HSE06 hybrid DFT gives ordered Cu2ZnGeS2Te1.5Se0.5 [P1, #1] a unit cell volume (16 atoms) of 355.9 Å³.
HSE06+D3 predicts that RbNbSe2 [P63/mmc] has a unit cell volume of 178.5 Å³ and a number of atoms in the cell of 8.
SevenNet-0 (machine-learned potential) predicts that Mg2Sc3GaO8 [R-3m, #166] has a unit cell volume (hexagonal axes) of 500.3 Å³, a number of atoms in the cell of 42 and a volume per atom of 11.91 Å³.
MACE-MPA-0+D3(BJ) (machine-learned potential) gives phosphoryl bromide [Pmn21, #31] a unit cell volume of 320.8 Å³ and a number of atoms in the cell of 10.
r2SCAN meta-GGA predicts that K2UHfN4 [P2/m, #10] has a unit cell volume (8 atoms) of 126.5 Å³ and a volume per atom of 15.81 Å³.
r²SCAN+rVV10 gives CsMg4Sb3 [P4/mmm, #123] a unit cell volume (8 atoms) of 253.3 Å³.
SevenNet-0 (machine-learned potential) predicts that CsRbNa4P2 [Pmm2] (remark: doubtful: it relaxed to a cell whose proportions differ from the given one's by over 8%) has a unit cell volume of 256.7 Å³ and a number of formula units Z of 1.
r²SCAN+rVV10 gives LiCaAs [Pnma] a unit cell volume of 242.8 Å³ and a number of atoms in the cell of 12.
DFT (PBEsol) predicts that Pt2GeSi [Pmc21, #26] has a unit cell volume of 125.7 Å³, a number of formula units Z of 2 and a volume per atom of 15.71 Å³.
r²SCAN+rVV10 gives NiCoFe2Se8 [P21/c, #14] a unit cell volume of 397.9 Å³ and a number of formula units Z of 2.
r²SCAN+rVV10 predicts that InO(NO3) [R-3, #148] has a unit cell volume (hexagonal axes) of 1290 Å³, a number of atoms in the cell of 108 and a volume per atom of 11.94 Å³.
r²SCAN+rVV10 predicts that Rb2CaZn2Se4 [C2/m, #12] has a unit cell volume (18 atoms) of 494.4 Å³.
DFT (PBE) predicts that CuPt-ordered GaAlAs2 has a unit cell volume (hexagonal axes) of 284.0 Å³, a number of formula units Z of 3 and a volume per atom of 23.67 Å³.
MACE-MPA-0 (machine-learned potential) predicts that simple cubic Ge [Pm-3m] has a unit cell volume (1 atom) of 19.93 Å³.
r2SCAN meta-GGA gives BaMgS2 [Pnma, #62] a unit cell volume (16 atoms) of 422.5 Å³.
SevenNet-0 (machine-learned potential) gives HfRhIrSn [F-43m, #216] a unit cell volume of 277.4 Å³ and a number of formula units Z of 4.